Simulation summary

crystal & space group & system & method & remark & result \\
\hline
zinc-blende InP & - & O$_{P}$–V$_{In}$ complex & r2SCAN & O_P–v_In can rearrange into a lower defect; v_In can rearrange into a lower defect & binding energy (positive if they attract) (O_P(+1) + v_In(-1) → O_P–v_In(0)) 1.40 eV; binding energy (positive if they attract) (O_P(+1) + v_In(-2) → O_P–v_In(-1)) 1.64 eV; binding energy (positive if they attract) (O_P(+1) + v_In(-3) → O_P–v_In(-2)) 1.88 eV \\
Y$_{6}$Ir$_{2}$O & No. 14 & - & r2SCAN & - & volume 23.6 Å³ per atom \\